formula, space group, case, method, remark, result
Sr4Rh2Zn3, No. 12, -, r²SCAN, -, shear modulus of elasticity 17.3 GPa; Young's modulus E 44.3 GPa; lateral contraction ratio ν 0.28; density ρ 5.17 g/cc; bulk modulus of elasticity 33.0 GPa; universal anisotropy factor AU 0.75
Tl3HoSb2S6, No. 12, -, r2SCAN+rVV10, -, Sb 5p orbital occupancy per atom 2.2; S 3p orbital occupancy per atom 4.6; occupied S 3p band centre relative to the VBM -2.61 eV
TaRuPd2, No. 123, -, r²SCAN, -, "plasma frequency 4.53 eV; Fermi-surface rms average of vF 3.80 ×10⁵ m/s; figure of merit ρ0λ 10.9 ×10⁻¹⁶ Ω m²; ħω_p,min 3.90 eV; max. plasma freq. 5.57 eV; ρλ product along the best axis 6.54 ×10⁻¹⁶ Ω m²"
CdAs2, No. 33, -, r2SCAN+rVV10, -, average on-site force constant of Cd 88 N/m; average on-site force constant of As 159 N/m
glassy Si33.33O66.67 (at.%), -, "S_{O} center, site-averaged", HSE, this method missed its lab check; a learned potential made the glass; HSE06 spreads holes too much in silica, "+2 → +1 charge transition level above the valence band top, atoms fixed in the relaxed structure of charge state +2 4.31 eV; energy separation from the vertical +2 → +1 level up to the conduction band edge 3.19 eV; +1 → 0 charge transition level above the valence band top, atoms fixed in the relaxed structure of charge state +1 2.96 eV; energy separation from the vertical +1 → 0 level up to the conduction band edge 4.54 eV; 0 → +1 charge transition level above the valence band top, atoms fixed in the relaxed structure of charge state 0 0.23 eV; energy separation from the vertical 0 → +1 level up to the conduction band edge 7.26 eV"
TiIrCuAl6, No. 99, -, PET-OMat-S (machine-learned potential), -, lowest optical-branch frequency at the BZ center (negative for an imaginary mode) 91.76 cm-1
BaAuP, No. 198, -, r2SCAN+rVV10, -, calculated direct gap Eg^dir 0.89 eV; calculated band gap including spin-orbit coupling 0.57 eV
Ca3ZnAl3In2, No. 189, -, HSE, -, calculated energy gap 0.00 eV
B19 MoRh, Pmma, +2% biaxial strain in the (100) plane, vdW-DF3-opt2, -, average DOS within approximately ±0.2 eV of the Fermi level 0.874 states/eV per atom; Fermi-surface average of vF 4.545 10⁵ m/s
Li18Cd11Sn9AsHS39, P1, -, HSE, -, calculated energy gap 2.75 eV
Mg5Zn2, No. 15, -, r²SCAN, -, E_form -0.03 eV atom⁻¹
EuScGe, No. 139, -, r²SCAN, "metallic, and in good metals electrons carry most of the heat", bulk/shear modulus ratio 1.35; longitudinal sound velocity 4.18 km/s; shear sound velocity 2.55 km/s; average elastic wave velocity vm 2.82 km/s; Debye temperature 284 K; minimum lattice contribution to the thermal conductivity 0.59 W/(m K)
LuB3C, No. 127, -, r²SCAN, -, cell volume per atom 9.2 Å³ per atom
LiMn2F7, No. 15, -, r2SCAN+U, -, shear modulus of elasticity 32 GPa; Young's modulus E 78 GPa
Sc2MgAg, No. 123, -, r²SCAN, -, shear modulus of elasticity 34.1 GPa; Young's modulus E 86.9 GPa; lateral contraction ratio ν 0.28; density ρ 4.30 g/cc; bulk modulus of elasticity 63.8 GPa; universal anisotropy factor AU 1.5
Ac(OH)Br2, No. 11, -, HSE, -, calculated direct gap Eg^dir 5.68 eV; calculated band gap including spin-orbit coupling 5.12 eV; calculated lowest direct bandgap including spin-orbit interaction 5.59 eV